Computed values

r²SCAN with HSE06 band edges gives the interface between Pt3Zn and InP(001) (remark: this method failed its lab check) an electron barrier of 0.36 eV and a hole barrier of 0.97 eV.

r2SCAN meta-GGA gives Ba3B2Hf3O12 [P-62m] (remark: without LO-TO splitting) a highest zone-center phonon of 1338 cm⁻¹.

PET-OMat-S (machine-learned potential) predicts that intermetallic LaCo2PtAl2 [Cccm] has a volume of 16.6 Å³ per atom.

HSE06 hybrid DFT gives a P atom occupying a Bi lattice site (P_Bi) in intermetallic Pd5ZnBi [P4/mmm] (substitution level 1/4) a density of states within about 0.4 eV of the Fermi level of 0.272 states/eV per atom.

vdW-DF2 predicts that Pb substituting for Al in Ti5ZnAl2 [C2/m] (1 in 8) has a density of states within about 0.4 eV of the Fermi level of 1.052 states/eV per atom.

HSE06 with spin–orbit coupling predicts that conduction-band electrons in Al4SbAs3 [P-43m] has a highest power factor over relaxation time (300 K) of 1.8 ×10¹⁰ W/(m K² s), a highest power factor over relaxation time (600 K) of 4.9 ×10¹⁰ W/(m K² s) and a highest power factor over relaxation time (900 K) of 9.7 ×10¹⁰ W/(m K² s).

r²SCAN with HSE06 band edges predicts that a Mg-site vacancy (V_Mg) in magnesium zinc selenide (MgZn2Se3) [Cc] has a transition level above valence band (-1/-2) of 1.41 eV and a transition level below conduction band (-1/-2) of 1.38 eV.

r2SCAN meta-GGA gives strontium zinc sulfide (Sr2ZnS3) [Pnma] a mean static permittivity of 12.0, a mean polar phonon of 34 meV and a mean phonon of 21 meV.

r²SCAN with HSE06 band edges gives a S antisite on the Bi site (S_Bi) in bismuth indium sulfide (Bi3In5S12) [C2/m] (lattice site 4i, frac. coords [0.32, 0, 0.77]) (remark: further charges may be stable) a transition level above valence band (+1/-1) of 1.26 eV and a transition level below conduction band (+1/-1) of 0.83 eV.

r2SCAN meta-GGA gives CsNa3P4O12·4H2O [Imm2] an electron density of states mass of 0.54 m_e, an effective density of conduction states at 300 K of 9.9e+18 per cm³, a distance to the next conduction band of 2.20 eV, a hole mass of 20 m_e, a hole density of states mass of 17 m_e and an effective density of valence states at 300 K of 1.8e+21 per cm³.

r²SCAN+rVV10 predicts that lithium thallium chloride (LiTlCl4) [P-42c] has a theoretical least direct gap of 2.69 eV and a theoretical band gap with spin-orbit coupling of 2.67 eV.

revTPSS predicts that ReB4 (rhenium tetraboride) [P63/mmc] has an isotropic shear modulus of 234 GPa, an isotropic Young's modulus of 566 GPa, an isotropic Poisson's ratio of 0.212, an elastic constant C11 of 595 GPa, an elastic constant C12 of 144 GPa and an elastic constant C13 of 126 GPa.

r2SCAN meta-GGA gives Co3NiRh4 [I4/mmm] (remark: metallic, and in good metals electrons carry most of the heat) a bulk over shear modulus of 2.30, a longitudinal sound speed of 5.74 km/s, a transverse sound speed of 3.01 km/s, a mean sound speed of 3.37 km/s, a Debye temperature of 430 K and a minimum lattice thermal conductivity of 1.2 W/(m K).

r²SCAN with spin–orbit coupling gives conduction-band electrons in grumiplucite (HgBi2S4) [C2/m] (remark: The undoped crystal's own electrons and holes change the coefficient by 10 μV/K or more up to 10¹⁸ per cm³ at 900 K, and the second set's often at heavier doping and lower temperature too. Those values hang on the gap, and on giving electrons and holes the same relaxation time. r2SCAN usually makes a gap too narrow. HSE06 gives these bands a gap of 1.35 eV) a Seebeck coefficient at 600 K (doping 1e+18 per cm³) of -476 μV/K, a Seebeck coefficient at 600 K (doping 1e+19 per cm³) of -284 μV/K, a Seebeck coefficient at 600 K (doping 1e+20 per cm³) of -130 μV/K and a Seebeck coefficient at 600 K (doping 1e+21 per cm³) of -20 μV/K.

r²SCAN with spin–orbit coupling gives conduction-band electrons in SrGeF6 (strontium hexafluorogermanate) [R-3] a Seebeck coefficient at 300 K (doping 1e+18 per cm³) of -435 μV/K, a Seebeck coefficient at 300 K (doping 1e+19 per cm³) of -242 μV/K and a Seebeck coefficient at 300 K (doping 1e+20 per cm³) of -85 μV/K.

r2SCAN meta-GGA gives YSiF7 [P21/c] a field gradient Vzz (Y) of -6.32 ×10²¹ V/m², a field gradient's asymmetry (Y) of 0.43, a field gradient Vzz (Si) of -0.31 ×10²¹ V/m² and a field gradient's asymmetry (Si) of 0.22.

r²SCAN+U gives thallium molybdenum fluoride (Tl2MoF5) [C2/c] a theoretical least direct gap of 3.06 eV.

r²SCAN+rVV10 predicts that Ir(111) on Y2Si2O7(110) (thortveitite structure) has a spacing of 2.20 Å.

r2SCAN meta-GGA predicts that intermetallic Cu3Zn2Al [Cmmm] has an elastic constant (C44) of 109 GPa, an elastic constant (C55) of 110 GPa and an elastic constant (C66) of 21.2 GPa.

r2SCAN meta-GGA predicts that intermetallic LaPd2Sn2 [P4/nmm] has a density of 8.59 g/cm³.

r²SCAN+rVV10 with HSE06 band edges predicts that a Pb atom occupying a Tl lattice site (Pb_Tl) in rubidium thallium iodide (Rb3Tl2I5) [C2/m] has a zero phonon line (hole capture at charge 0) of 2.88 eV, a relaxation energy (hole capture at charge 0) of 0.94 eV, a mean phonon energy (hole capture at charge 0) of 7 meV, a lower bound on the Huang Rhys factor (hole capture at charge 0) of 129.8, a classical barrier to nonradiative capture (hole capture at charge 0) of 1.00 eV and an emission peak if radiative (hole capture at charge 0) of 1.94 eV.

r²SCAN+rVV10 gives AuSbSe3 [C2/m] an elastic constant (C11) of 57.8 GPa, an elastic constant (C12) of 10.5 GPa, an elastic constant (C13) of 22.9 GPa, an elastic constant (C22) of 35.0 GPa, an elastic constant (C23) of 17.5 GPa and an elastic constant (C33) of 71.1 GPa.

r2SCAN meta-GGA gives yttrium tungsten nitride (YWN3) [Cc] a density of 5.26 g/cm³ and a cohesive energy of 6.34 eV/atom.

HSE06 hybrid DFT gives a Si atom occupying an Al lattice site (Si_Al) in intermetallic La5Ag4Al [P4/mmm] (substitution level 1/4) a substitution energy of -0.28 eV.